Simulation summary

Q: What does MACE-MPA-0 (machine-learned potential) give for trigonal lanthanum gadolinium oxide (space group P3m1)?
A: The elastic stiffness coefficient c11 is 194.2 GPa, the elastic stiffness coefficient c12 is 127.8 GPa, the elastic stiffness coefficient c13 is 78.96 GPa, the elastic stiffness coefficient c33 is 145.5 GPa and the elastic stiffness coefficient c44 is 52.38 GPa.

Q: What does DFT-r2SCAN give for tetragonal Fe2YSrO5 (space group P4/mmm)?
A: The theoretical band gap E_g is 0.57 eV.

Q: What does DFT-PBEsol give for tetragonal HfZr2CN2 (space group I4/mmm)?
A: The E_form is -1.69 eV/atom.

Q: What does G0W0 from r2SCAN give for monoclinic CaSrAs2O7 (space group C2) (start: r²SCAN)?
A: The smallest direct quasiparticle gap from G0W0 on top of r2SCAN is 6.93 eV and the offset of the smallest direct gap above the band gap in G0W0 starting from r2SCAN is 0.06 eV.

Task: estimate the r2SCAN+rVV10 result for tetragonal GaNaSe2 (space group I-42d).
Answer: E_form -1.00 eV/atom

Q: What does DFT-PBEsol give for cubic lithium zinc phosphide (space group F-43m)?
A: The theoretical min. direct gap is 1.642 eV.

Q: What does DFT-r2SCAN give for tetragonal MgCs2SiO4 (space group I-4) (remark: without LO-TO splitting)?
A: The maximum zone-center phonon frequency (no LO-TO splitting) is 929 1/cm.

Q: What does r2SCAN+rVV10 give for Na2Ba2UO2S4 (space group P-1)?
A: The static ε_r is 12.7.